Simulation summary

FeCoIrAl (space group P4mm, No. 99); r²SCAN; volume of the unit cell (12 atoms): 150.1 Å³
Al2(CN2)I4 (space group C2/m, No. 12); r2SCAN+D4; volume of the unit cell (Z = 2): 606.2 Å³; volume per atom: 33.68 Å³
Al2Ga6Te3Se3S2 (space group Pm, No. 6); MACE-MPA-0+D3(BJ) (machine-learned potential); volume of the unit cell: 412.4 Å³; number of formula units Z: 1
Sr2ZrSnO6 (space group Pmna); GGA-PBE; volume of the unit cell: 278.9 Å³; number of atoms in the cell: 20
ordered Cd0.5Zn0.5SiO3 (space group R3, No. 146); MACE-MPA-0+D3(BJ) (machine-learned potential); volume of the unit cell (hexagonal axes, 30 atoms): 297.2 Å³
TiFeAl (space group Pnma); r²SCAN; volume of the unit cell (Z = 4): 169.9 Å³; volume per atom: 14.16 Å³
diamond cubic elemental silicon (space group Fd-3m, No. 227); GGA-PBE; volume of the unit cell: 163.1 Å³; number of atoms in the cell: 8
Li3CuSiSe4 (space group P-43m, No. 215); HSE; volume of the unit cell (9 atoms): 179.2 Å³; volume per atom: 19.91 Å³
ordered InSn0.5Ge0.5Te2 (space group P2/m, No. 10); GGA-PBEsol; volume of the unit cell: 230.6 Å³; number of atoms in the cell: 8; volume per atom: 28.83 Å³
La4GaSnGe4 (space group P4/m, No. 83); optPBE-vdW; volume of the unit cell: 264.6 Å³; number of atoms in the cell: 10
R-phase bismuth iron oxide; GGA-PBE; volume of the unit cell (hexagonal axes): 383.4 Å³; number of atoms in the cell: 30; volume per atom: 12.78 Å³
CdZnO2 (space group P3m1); MACE-MPA-0+D3(BJ) (machine-learned potential); volume of the unit cell (4 atoms): 56.98 Å³